According to DFT (r2SCAN), orthorhombic intermetallic Zr₃Co₂Sn₃ in Cmcm has a per-atom electron population of the occupied Zr(4d) states of 3.1, a Zr 4d-band center vs. EF (occupied states) of -2.05 eV, a per-atom electron population of the occupied Co(3d) states of 7.9, a Co 3d-band center vs. EF (occupied states) of -2.03 eV, a per-atom electron population of the occupied Sn(5s) states of 1.3 and a Sn 5s-band center vs. EF (occupied states) of -8.17 eV. According to r²SCAN+rVV10 shifted to the HSE06 gap, monoclinic cesium lithium zinc chloride CsLiZnCl₄ in P2₁/m has a RI (long-wavelength limit) of 1.68, a high-frequency relative permittivity of 2.82, a real part of the complex refractive index at 589 nm of 1.70, a long-wavelength refractive-index anisotropy of 0.020, an optical birefringence at 589 nm of 0.021 and an Abbe number of 48. According to HSE06 + spin-orbit coupling, negative charge carriers (e⁻) in rhombohedral lutetium bismuth oxide LuBiO₃ in R3c has a thermoelectric power at room temperature and a carrier density of 1e+18 cm⁻³ of -548 μV/K, a thermoelectric power at room temperature and a carrier density of 1e+19 cm⁻³ of -351 μV/K, a thermoelectric power at room temperature and a carrier density of 1e+20 cm⁻³ of -169 μV/K and a thermoelectric power at room temperature and a carrier density of 1e+21 cm⁻³ of -54 μV/K. At the hybrid DFT (HSE06) level, Co incorporated on the Ti sublattice in monoclinic strontium titanium nitride Sr₅Ti₂N₆ in C2/c shows a transition level ε(2+/+) measured from the VBM of 0.12 eV, a transition level ε(2+/+) measured down from the CBM of 2.47 eV, a transition level ε(+/0) measured from the VBM of 0.55 eV, a donor ionization energy (+/0) of 2.04 eV, an acceptor ionization energy (0/-) of 1.12 eV and a transition level ε(0/-) measured down from the CBM of 1.47 eV. According to DFT (r2SCAN), monoclinic intermetallic Hf₂AgGa₃ in Cm has a N_5d(EF) of Hf in states/(eV·Hf atom) of 0.70, a N_4d(EF) of Ag in states/(eV·Ag atom) of 0.073, a N_4s(EF) of Ga in states/(eV·Ga atom) of 0.021 and a N_4p(EF) of Ga in states/(eV·Ga atom) of 0.14. At the r²SCAN+rVV10 level, orthorhombic francium zinc iodide FrZnI₃ in Cmc2₁ (at 300 K) shows a κL along a of 0.28 W/mK, a lattice thermal conductivity along the b axis of 0.14 W/mK and a lattice part of the thermal conductivity along c of 0.29 W/mK. According to DFT (r2SCAN), tetragonal iridium zinc germanide Ir₂ZnGe in P4/mmm has a magnitude of the Ge quadrupole coupling constant of 3.24 MHz and a highest-frequency Ge NQR line of 0.539 MHz. According to DFT (r2SCAN), the (110) surface of Mg2ZnMoN4 in I-42m (ending in half a plane of Mg over N) has an E_surf of 1.5 J m-2. According to r²SCAN+U, cubic Ca₃Mo₂Si₃O₁₂ in Ia3̄d has a shortest Si–O distance of 1.64 Å, a shortest Mo–O distance of 2.12 Å and a shortest Ca–O distance of 2.41 Å. According to DFT (r2SCAN), the (2 1 1) facet of tetragonal Fe₂B in I4/mcm has an E_surf of 2.6 J m-2. At the DFT (r2SCAN) level, La4MgAl2 in R-3m shows a ρλ product along the least favorable axis of 24.0 ×10⁻¹⁶ Ω m². At the DFT (r2SCAN) level, hexagonal praseodymium platinum boride PrPt₄B in P6/mmm shows an E_f of -0.8 eV/atom.